First-principles data

| crystal | space group | case | theory | (001) surface energy (lowest-energy termination) [J/m^2] | work function Φ of the (001) surface (lowest-energy termination) [eV] |
|---|---|---|---|---|---|
| HfZr₇ | P6̄m2, no. 187 | face: (0 0 1) | DFT-r2SCAN | 1.74 | 4.29 |